{"compound": "tetragonal V6MnRu", "space_group": "P4/mmm", "method": "DFT (r2SCAN)", "density of states within about 0.2 eV of the Fermi energy [states/eV per atom]": 0.811}
{"compound": "monoclinic ZnSnO2", "space_group": "C2/m", "method": "DFT (r2SCAN)", "ρ_calc [g/cm3]": 5.87, "formation energy ΔE_cp relative to the most competing phases [meV atom⁻¹]": 128, "atomization energy per atom [eV/atom]": 3.99}
{"compound": "monoclinic AuSnSbTe3", "space_group": "P21/m", "method": "hybrid DFT (HSE06)", "theoretical band gap [eV]": 0.59}
{"compound": "Cs2InGaF6", "space_group": "R3", "method": "r2SCAN+rVV10", "volume per atom [Å3/atom]": 19.9}
{"compound": "triclinic WNi8Ir2", "space_group": "P-1", "method": "DFT (r2SCAN)", "DOS(E_F) (with SOC) [per eV per atom]": 1.02, "SOC-corrected cohesive energy [eV/atom]": 5.19}
{"compound": "hexagonal LiBaPO4 (lithium barium orthophosphate)", "space_group": "P63", "method": "r2SCAN shifted to the HSE06 gap", "threshold energy for direct absorption of 1 per micrometer [eV]": 7.24, "theoretical absorption onset energy minus bandgap [eV]": 0.78, "threshold energy for direct absorption of 10 per micrometer [eV]": 7.75, "optical absorption coefficient for vertical transitions at a wavelength of 589 nm [per μm]": 0.00, "ideal solar cell efficiency for a 0.5 μm thick absorber with direct absorption only [%]": 0.0}
{"compound": "CuMnS2", "space_group": "Cm", "method": "DFT (r2SCAN)", "total magnetic moment per atom [μB/atom]": 1.00}
{"compound": "rhombohedral K2MgMnCl6", "space_group": "R-3m", "method": "hybrid DFT (HSE06)", "largest sphere-integrated Mn moment magnitude [Bohr magnetons]": 4.46}
{"compound": "monoclinic In2P2S6", "space_group": "Pc", "method": "r2SCAN+rVV10", "m_e* at 12° from the (100) plane normal [mₑ]": 0.95, "electron m* at 12° relative to the c axis [mₑ]": 2.3, "electron effective mass along b [mₑ]": 2.4}
{"compound": "orthorhombic NbCoSi (112)", "space_group": "Pnma", "system": "no spin", "method": "DFT (r2SCAN)", "specific surface energy [J/m2]": 2.70}
{"compound": "brownmillerite-type Sr2Co2O5", "space_group": "Ima2", "method": "PBE0", "C33 [GPa]": 195, "C44 [GPa]": 53.2, "C66 [GPa]": 62.5}
{"compound": "tetragonal La2ZnTi2O8", "space_group": "P-4m2", "method": "r2SCAN shifted to the HSE06 gap", "refractive index extrapolated to infinite wavelength": 2.09, "electronic contribution to the dielectric constant": 4.38, "n at 589 nm": 2.15, "long-wavelength birefringence": 0.018, "optical anisotropy Δn (589 nm)": 0.013, "Abbe no.": 29}
{"compound": "orthorhombic Ba2Ir3", "space_group": "Cmce", "method": "DFT (r2SCAN)", "single-crystal elastic constant C44 [GPa]": 26.0, "single-crystal elastic constant C55 [GPa]": 35.2, "single-crystal elastic constant C66 [GPa]": 22.0}
{"compound": "tetragonal Cu7Se4", "space_group": "I41/amd", "system": "element: Cu, temperature: 600, vacancies: 0", "method": "PET-MAD corrected by r2SCAN, by classical dynamics", "log₁₀ of the 600 K Cu self-diffusivity D* (defect-free lattice, may be an upper limit) [log₁₀ of cm²/s]": -5.05, "activation energy for Cu diffusion in the perfect crystal from MD with a DFT-corrected potential [eV]": 0.20}
{"compound": "orthorhombic BaBiSe3", "space_group": "P212121", "method": "a search for surface states (r2SCAN+rVV10)", "remark": "may differ on a face or cut of like energy; a narrow gap among heavy atoms, without spin-orbit coupling", "theoretical energy depth to which empty surface states extend into the bandgap [eV]": 0.38, "theoretical band gap narrowing due to occupied surface states [eV]": 0.01, "theoretical combined extension of occupied and unoccupied surface states into the gap [eV]": 0.39}
{"compound": "hexagonal CsTbS2", "space_group": "P63/mmc", "method": "r2SCAN+rVV10 shifted to the HSE06 gap", "ordinary index n_o at 589 nm (E ⊥ c)": 2.30, "refractive index n_c at 589 nm": 2.23}
{"compound": "monoclinic CsLa3CBr6", "space_group": "C2/m", "method": "r2SCAN+rVV10", "C–C nearest-neighbor distance [Å]": 1.43, "minimum La–C interatomic distance [Å]": 2.36, "minimum La–Br interatomic distance [Å]": 3.00, "minimum Cs–Br interatomic distance [Å]": 3.71}
{"compound": "orthorhombic RuW2C2N", "space_group": "Amm2", "method": "PET-OMAD-S (machine-learned potential)", "volume per atom [Å3/atom]": 10.1}
{"compound": "film of amorphous Sc2Ti2O7 on AlGaAs2", "method": "dielectric-dependent PBE0", "remark": "a learned potential made the glass; this method failed its lab check", "theoretical dielectric film band gap (E_g) [eV]": 5.088}
{"compound": "FrRa2Cr2F11", "space_group": "I4/mmm", "method": "r2SCAN+U", "density-of-states mass of conduction electrons [mₑ]": 4.7, "conduction band effective density of states N_c at room temperature [cm⁻³]": 2.5e+20, "splitting between the lowest CB and the next like-spin CB [eV]": 0.22, "DOS effective mass m*_DOS (holes) [mₑ]": 33, "effective density of states at the valence band edge at room temperature [cm⁻³]": 4.9e+21, "energy separation to the next valence band of the same spin [eV]": 0.00}
{"compound": "triclinic C8H12N8O5", "space_group": "P-1", "method": "hybrid DFT (HSE06)", "theoretical minimum direct band gap [eV]": 4.27, "theoretical band gap including spin-orbit coupling [eV]": 4.25}
{"compound": "Pt3Au", "space_group": "Pm-3m", "method": "DFT (r2SCAN)", "real part of the dielectric constant at a wavelength of 633 nm": -18, "imaginary part of the relative permittivity at 633 nm": 20}
{"compound": "cubic Co2O3 (cobalt sesquioxide)", "space_group": "Ia-3", "method": "DFT (r2SCAN)", "Poisson's ratio ν_H in the Hill approximation": 0.268, "polycrystalline longitudinal sound velocity [km s⁻¹]": 8.443, "aggregate shear-wave velocity V_S [km s⁻¹]": 4.757, "Debye temperature (elastic) [K]": 766.3}
{"compound": "monoclinic Na2Th(PO4)2", "space_group": "C2/c", "method": "DFT (r2SCAN)", "E_hull [meV atom⁻¹]": 0.0, "atomization energy per atom [eV/atom]": 5.79, "ρ_calc [g/cm3]": 4.79, "ΔE_f with SOC [eV/atom]": -2.899}